First-principles data

PtSbTe (space group Pmn2₁) was studied in r2SCAN+SOC, where its volume per atom equals 25.1 Å³/atom.